First-principles data

[DFT-r2SCAN] CeV2O6(IO3) in Pbcm: formation energy relative to the convex hull = 22 meV per atom, cohesive energy (E_coh) = 5.33 eV/atom, mass density = 4.62 g/cc, formation enthalpy with spin-orbit coupling = -2.234 eV/atom
[DFT-PBEsol] RuCoAl2 in Pmm2, point defect C_{i}^0, cell size N_atoms = 24: electronic DOS in a window of about ±0.4 eV centered on the Fermi energy = 0.444 states/eV per atom
[DFT-HSE06] Rb4Cu2BiSb in Amm2: calculated bandgap = 1.4 eV
[DFT-r2SCAN] Cu3Nb2O8 in P-1, for T = 600 K: cubic force at classical thermal amplitudes (% of harmonic) = 23, four-phonon percentage of the total scattering rate of heat-carrying phonons = 27, percentage of lattice thermal conductivity from wave-like tunnelling = 32
[DFT-r2SCAN] Nd2Pt2O7(1 0 0) slab in Fd-3m, top layer a half layer of Nd2Pt2, then O: Δz of surface Nd (positive away from the slab center) = -0.23 Å, Δz of surface Pt (positive away from the slab center) = -0.77 Å
[DFT-r2SCAN] Na2Pr4O2Cl9(1 0 -1) slab in P21/m, top layer 2 Cl, then Cl, from the bulk band edges (remark: 4f levels left out): surface ionization potential = 3.9 eV
[DFT (LDA)] 1T-HfSe2 in P-3m1, La substituting for Hf, 1 in 9 (remark: doubtful: it includes the strain energy of another functional's geometry): substitution energy E_sub = 0.4 eV
[r2SCAN+rVV10] P63/mmc Mg(0001) on P63/mmc Cr2AlC(0001): W_sep = 2.83 J m-2, minimum atom–atom distance between film and substrate = 2.61 Å, CPD = -0.869 eV
[DFT-r2SCAN] ZrRu2RhB in P4/mmm: 2p-projected electron count per B site in the occupied bands = 2.4, mean energy of the filled boron 2p states measured from the Fermi level = -4.65 eV
[PET-OMat-S (machine-learned potential)] SrCuAg in P-6m2: bulk elastic modulus = 41 GPa
[DFT-r2SCAN] Sr2PdH4 in Pnma: density-of-states mass of conduction electrons = 1.6 m₀, conduction band effective density of states N_c at 300 K = 5e+19 cm^-3, energy of the next conduction band above the lowest one = 0.00 eV, hole mass = 0.98 m₀, hole density-of-states effective mass = 1.7 m₀, effective density of states for holes at T = 300 K = 5.5e+19 cm^-3
[DFT-r2SCAN] AgSn2Te3 in Immm: bulk elastic modulus = 51 GPa
[DFT-HSE06] MgF2 in Pa-3, (110) surface, ending in F over Mg2F2, from the bulk band edges: surface ionization potential = 10.2 eV
[DFT-r2SCAN] Zr3PdZn2 in P4mm: principal component of the electric field gradient at the palladium site = -2.45 ×10²¹ V/m², η_Q(Pd) = 0.00, absolute value of eQV_zz/h at the palladium nucleus = 39.0 MHz, highest zero-field quadrupole resonance frequency of the Pd nuclei = 11.7 MHz
[DFT-PBEsol] MnIn in P6/mmm, [11-20] axis strained uniaxially by +1%: electronic DOS in a window of about ±0.2 eV centered on the Fermi energy = 1.038 states/eV per atom, spin polarisation in the vicinity of the Fermi level = -52.01 %, maximum local spin moment = 2.906 μB, strain energy = 0.303 meV per atom, uniaxial tensile stress (negative in compression) = 0.617 GPa
[r2SCAN+rVV10 with HSE06 band edges] BiScS3 in P21/m, point defect V_{Bi} (remark: further charges may be stable): photoluminescence linewidth at 300 K for recombination of a valence-band hole with the defect in charge state 0 = 0.43 eV